First-principles data

We ran HSE on O3 W1 (space group Pbcm, orthorhombic) and found that its computed band gap is 2.58 eV. In the lab, O3 W1 (P21/c) shows a band gap of 2.7 eV (n-type).
When Ge1 Pd1 S4 (space group P2/m, monoclinic) is calculated with r2SCAN+D3(BJ), the computed band gap is 0.20 eV.